Simulation summary

r2SCAN+rVV10 with HSE06 band edges predicts that As$_2$Te$_3$(001) [C2/m] on La$_2$SiO$_5$(10$\bar{1}$) [P2$_1$/c] has a valence band offset (film relative to the substrate) of 2.70 eV and a conduction band offset (film relative to the substrate) of -2.88 eV.
r2SCAN with HSE06 band edges predicts that Zr$_{Sc}$ in zircon-type ScPO$_4$ (remark: further charges may be stable) has a (+1/0) CTL above the VBM of 5.55 eV and a (+1/0) CTL below the CBM of 1.14 eV.
r2SCAN with spin–orbit coupling predicts that C$_{10}$H$_{14}$ClN$_3$O$_2$ (Cc) has a r2SCAN+SOC band gap of 2.81 eV.
r²SCAN predicts that Pt$_4$HfLa$_2$Si$_3$ (P$\bar{4}$m2) has a free-carrier plasma energy without interband screening of 3.19 eV, a lowest of the three principal unscreened plasma energies of 1.96 eV, a lowest bulk plasmon energy of 15.19 eV, an α$_s$ (opaque sample) of 49 %, a daylight transmission at 10 nm thickness of 36 % and an energy width ΔE of the hyperbolic window of 0.00 eV.
r²SCAN predicts that BaCaMg2 (P4/mmm) has a Ba-site V$_{zz}$ of -4.13 ×10²¹ V/m², a (V$_{xx}$ − V$_{yy}$)/V$_{zz}$ at the Ba site of 0.00, a Ba NQCC (absolute value) of 23.6 MHz, a highest Ba NQR frequency of 11.8 MHz, a Ca-site V$_{zz}$ of 1.02 ×10²¹ V/m² and a (V$_{xx}$ − V$_{yy}$)/V$_{zz}$ at the Ca site of 0.00.
r²SCAN gives In$_4$Ir$_4$Ba$_3$ (I$\bar{4}$3m) a bulk modulus of 82 GPa.
r2SCAN with the gap of HSE06, with independent particles gives ZnSrO$_2$ (Pnma) (gap: HSE06, wavelength: 2000, pitch: 899, height: 1600) a film refractive index at 2000 nm of 1.90 and a k$_{film}$(2000 nm) of 0.00.
HSE06 gives CrAl$_2$Cl$_8$ (Pca2$_1$) a maximum absolute site-projected moment within Cr spheres of 3.48 μB.